DFT results

Formula & Space group & Method & Remark & Result \\
\hline
NiP$_{2}$Se$_{7}$ & No. 164 & r2SCAN+rVV10 & - & total spin moment 0.00 μB/formula unit \\
Rb$_{2}$Ba$_{2}$Te$_{3}$ & No. 199 & r2SCAN+rVV10 & - & total magnetic moment per formula unit 0.00 μB \\
Mg4TeO7 & F-43m & HSE06 & - & total magnetic moment 0.00 μB/formula unit \\
Mg2Pt3O6(OH)4 & R-3 & r2SCAN & - & total spin moment per formula unit 0.00 μB \\
MgIn$_{10}$SnTe$_{12}$Se$_{6}$ & No. 1 & r2SCAN+rVV10 & - & total magnetic moment 0.00 μB/formula unit \\
KNiF$_{5}$ & No. 15 & r2SCAN & - & total magnetic moment 0.00 μB per formula unit \\
stannic sulfide & No. 227 & r2SCAN+rVV10 & - & net magnetic moment 0.00 μB per formula unit \\
Fr4Ag3F10 & I4/mmm & r2SCAN & - & net moment 1.51 μB/formula unit \\
Cr2OSeBr2 & Pmm2 & PBEsol & another spin order may be lower & magnetic moment per formula unit 6.0 μB \\
Mg$_{2}$Zn$_{2}$Te$_{3}$Se & No. 115 & r2SCAN & - & total magnetic moment per formula unit 0.00 μB \\
BaB$_{5}$O$_{7}$N & No. 4 & r2SCAN & - & total spin moment 0.00 μB per formula unit \\
Cr2SiO4 & Fddd & HSE06 & - & total spin moment per formula unit 0.00 μB \\